Computed values

| crystal | symmetry | method | result |
|---|---|---|---|
| Ra2SrS3 | Immm | GGA-PBEsol | volume of the conventional unit cell (Z = 2) 384.3 Å³; volume per atom 32.03 Å³ |
| niobium monoselenide (NbSe) | P-6m2 | rVV10 | volume of the conventional unit cell (Z = 1) 37.64 Å³ |
| Ba2SeTe | P4/mmm | HSE06 | volume of the conventional unit cell 161.1 Å³; number of formula units Z 1 |
| Si2O(BO3)2 | Cm | HSE06 | volume of the conventional unit cell (22 atoms) 373.8 Å³; volume per atom 16.99 Å³ |
| Cu5InSi2Se8 | P1 | r²SCANh | volume of the conventional unit cell 1041 Å³; number of atoms in the cell 48; volume per atom 21.68 Å³ |
| aluminium tantalate (AlTaO4) | P-4m2 | GGA-PBE | volume of the conventional unit cell (6 atoms) 60.55 Å³; volume per atom 10.09 Å³ |
| oP10-chromium tetraboride | - | r²SCAN+rVV10 | volume of the conventional unit cell 72.69 Å³; number of atoms in the cell 10 |
| TaRuCo2 | P4/mmm | r²SCAN | volume of the conventional unit cell (Z = 1) 50.70 Å³ |
| Li2Tl2SiO4 | C2 | r²SCAN | volume of the conventional unit cell (Z = 2) 279.4 Å³ |
| ordered CsDySe0.5S1.5 | R-3m | r²SCAN+rVV10 | volume of the conventional unit cell (hexagonal axes) 1409 Å³; number of atoms in the cell 48; volume per atom 29.35 Å³ |
| Mg2CoZn2Cu | C2/m | r²SCAN+rVV10 | volume of the conventional unit cell 171.0 Å³; number of atoms in the cell 12; volume per atom 14.25 Å³ |
| AuVO4 | C2/c | r²SCAN+U | volume of the conventional unit cell (Z = 4) 369.6 Å³ |
| VTiSiC3 | P3m1 | GGA-PBEsol | volume of the conventional unit cell (Z = 1) 68.52 Å³ |
| LaY5Al2O12 | Cm | PET-MAD-S 1.6 (machine-learned potential) | volume of the conventional unit cell (Z = 2) 538.0 Å³; volume per atom 13.45 Å³ |
| W2Ta2SeSTe6 | Pm | GGA-PBEsol | volume of the conventional unit cell 288.2 Å³; number of formula units Z 1; volume per atom 24.02 Å³ |
| Bi2Cu(SeO3)4 | P2_1/c | r²SCAN | volume of the conventional unit cell 581.0 Å³; number of atoms in the cell 38 |